LiCaNi2Ge2 in P-3m1, trigonal
functional: r2SCAN
cell volume per atom: 16 Å3/atom

CdGa4Sb4S in R3m, rhombohedral, electron carriers
functional: HSE06 + SOC
(PF/τ)_max (300 K, abs(S) ≥ 100 μV/K): 0.96 ×10¹⁰ W/(m K² s)

kotoite-type Mn3(BO3)2
functional: r2SCAN+U
Mn 3d electron count per atom (filled states): 5.2
occupied Mn 3d band centre relative to the VBM: -2.43 eV
B 2p electron count per atom (filled states): 1.0
occupied B 2p band centre relative to the VBM: -6.06 eV
O 2p electron count per atom (filled states): 5.1
occupied O 2p band centre relative to the VBM: -4.35 eV

W2VSi2Ge in Cmmm
functional: PBEsol+DMFT
largest long-lived d-shell local moment in the paramagnetic state: 0.246 μ_B
largest equal-time local magnetic moment of any d shell: 1.855 μ_B
quasiparticle mass renormalisation: 1.107

K2GeAs2 in Ibam, orthorhombic, arsenic antisite on the germanium site
functional: r2SCAN+rVV10 with HSE06 band edges
donor level (+/0) above Ev: 0.60 eV
donor level (+/0) below Ec: 0.98 eV
acceptor level (0/-) above Ev: 1.11 eV
acceptor level (0/-) below Ec: 0.46 eV

C22H12MnO8 in P-1, triclinic
functional: r2SCAN+rVV10
K/G: 2.38
longitudinal sound velocity: 5.62 km s⁻¹
transverse elastic wave velocity vt: 2.92 km s⁻¹
average sound velocity: 3.27 km s⁻¹
Debye temp.: 458 K
minimal lattice thermal conductivity (k_min): 1.4 W m-1 K-1

calcite-type ScBO3 in R-3c
functional: r2SCAN
energy above the ground-state hull: 0.0 meV per atom
E_coh: 7.02 eV/atom
calculated density: 3.44 g/cm3
observed: density 3.45 g/cm³ (calcite type)

Ba2AgAu3As4 in P-4m2, tetragonal
functional: r2SCAN
real part of the dielectric function at 633 nm: 3.5
imaginary part of the dielectric constant at a wavelength of 633 nm: 10

V2Ru3Ge in Cmmm
functional: r2SCAN
ρλ product along the least favorable axis: 32.4 ×10⁻¹⁶ Ω m²
spin polarization of the current: 63 %

W3MoSe6S2 in P3m1, trigonal
functional: r2SCAN
Kurtz–Perry effective second-harmonic generation coefficient dKP: 9.38 pm/V
largest second-harmonic generation d coefficient for all-parallel polarisations: 13.6 pm/V
Miller coefficient: 0.007 pm/V

Tl2H2I3Br in Fmm2, orthorhombic, -1% (001) biaxial strain
functional: HSE06
lowest ω_opt(Γ) (< 0 if imaginary): 16.74 1/cm

NbCoPt2 in P4/mmm
functional: r2SCAN
real part of the dielectric function at 633 nm: 9.0
imaginary part of the dielectric constant at a wavelength of 633 nm: 34

MoCoPt6 in C2/m, monoclinic
functional: r2SCAN
Vzz at the Mo nucleus: -1.58 ×10²¹ V/m²
electric field gradient asymmetry η at the molybdenum nucleus: 0.41
absolute value of eQV_zz/h at the molybdenum nucleus: 0.842 MHz
maximum molybdenum nuclear quadrupole resonance (NQR) frequency: 0.245 MHz
Vzz at the Co nucleus: -3.37 ×10²¹ V/m²
electric field gradient asymmetry η at the cobalt nucleus: 0.36

Cs2K2ZnAs2 in R-3m, rhombohedral
functional: HSE06
lowest ω_opt(Γ) (< 0 if imaginary): 32.75 1/cm

2H-AlN, aluminum vacancy
functional: HSE06
remark: v_Al can rearrange into a lower defect
triple acceptor level (2-/3-) above Ev: 2.85 eV
triple acceptor level (2-/3-) below Ec: 2.75 eV

PdCu5Al2 in Pbam
functional: r2SCAN
interband part of Im ε(ω) at a photon energy of 0.5 eV: 77
interband part of Im ε(ω) at a photon energy of 0.75 eV: 32
interband part of Im ε(ω) at a photon energy of 1 eV: 16
interband part of Im ε(ω) at a photon energy of 1.25 eV: 8.5
interband part of Im ε(ω) at a photon energy of 1.5 eV: 5.7
interband part of Im ε(ω) at a photon energy of 2 eV: 5.8

Zr2TiTe6 in C2/m, monoclinic
functional: rev-vdW-DF2
formation energy: -0.8 eV/atom

Pd2Se in C2/c, monoclinic, (310)-oriented surface, PdSe-terminated, with Pd beneath
functional: r2SCAN
half the trace of the surface stress tensor (tensile positive): -0.3 N/m

HfZn3 in Pm-3m, cubic
functional: PBEsol
C44: 81.25 GPa
Poisson's ratio (Hill): 0.313
longitudinal acoustic velocity (polycrystalline average): 4.253 km s⁻¹
transverse sound velocity vt of the polycrystalline aggregate: 2.219 km s⁻¹
ΘD (elastic): 295.2 K

SnGe5Se5Te in P2/m, monoclinic
functional: r2SCAN
formation energy: -0.1 eV/atom

palmierite-type Ba3V2O8, uniaxially strained by -1.5% along [1-100]
functional: HSE06+BSE
electron–hole binding energy of the lowest direct excitonic state: 1.954 eV
n at 589 nm including e–h interaction: 2.003

K2NaErCl6 in P21/c, monoclinic
functional: r2SCAN+rVV10 shifted to the HSE06 gap
static index of refraction (electronic only): 1.64
clamped-ion dielectric permittivity ε(∞): 2.71
refractive index n (λ = 589 nm): 1.67
static electronic birefringence: 0.003
optical anisotropy Δn (589 nm): 0.003
Abbe number (νd): 46

AgHgSbSe2 in P21/m, monoclinic
functional: r2SCAN + SOC
remark: The undoped crystal's own electrons and holes change the coefficient by 10 μV/K or more up to 10¹⁸ per cm³ at 300 K, up to 10¹⁹ at 600 K and up to 10²⁰ at 900 K, and the second set's often at heavier doping and lower temperature too. Those values, of which some even have their sign reversed, hang on the gap, and on giving electrons and holes the same relaxation time. r2SCAN usually makes a gap too narrow. HSE06 gives these bands a gap of 0.33 eV
undoped conductivity σ divided by scattering time τ at 300 K: 0.033 ×10¹⁸ per Ω m s
undoped conductivity σ divided by scattering time τ at 600 K: 1.0 ×10¹⁸ per Ω m s
undoped conductivity σ divided by scattering time τ at 900 K: 4.4 ×10¹⁸ per Ω m s

MnCN2 in R-3m, rhombohedral, (01-12)-oriented surface, N-terminated, with MnC beneath, from the bulk band edges
functional: r2SCAN
CBM depth below vacuum: 2.7 eV

Be2Sn2PAs3 in C2, -1.5% biaxial strain in the (001) plane
functional: PET-OMAD-S (machine-learned potential)
cell volume per atom: 21 Å3/atom

Ag2MgSiS4 in I-42m, tetragonal, bands: hse06, direction: fastest, kelvin: 300, field: 100, length: 50, mass: 0.28
functional: ensemble Monte Carlo (on r2SCAN's valleys corrected by HSE06, with an input set by hand)
remark: with an input chosen by hand
mean electron velocity over the first 50 nm of travel (E = 100 kV/cm): 1.41 10⁷ cm/s
electron mobility parallel to the electric field (Monte Carlo): 270 cm² V⁻¹ s⁻¹

Y4PtIn3 in P4/mmm, tetragonal
functional: r2SCAN
closest Y–Pt contact distance: 3.00 Å
closest Y–In contact distance: 3.27 Å

Na2US3 in C2/m, monoclinic
functional: r2SCAN
shear modulus G: 25.1 GPa
E: 62.5 GPa
Poisson's ratio ν: 0.24
calculated density: 4.54 g/cm3
K: 40.0 GPa
A^U: 0.18

Al2SiS in I-42d, tetragonal
functional: r2SCAN
cell volume per atom: 22 Å3/atom

V2MoO8 in Cmm2, orthorhombic, uniaxially strained by -0.75% along [100]
functional: HSE06
computed E_gap: 2.1 eV

Pt3CuAs8 in R-3, rhombohedral
functional: r2SCAN
density of states at the Fermi energy including spin-orbit interaction: 0.32 per eV per atom

Ba3SrTi4O12 in I4mm, tetragonal, neutral oxygen vacancy, 8c position, (x, y, z) = (0.25, 0.25, 0.48), oxygen-rich environment
functional: r2SCAN
unrelaxed formation energy E_f: 6.49 eV
ΔM_tot: 0.0 μ_B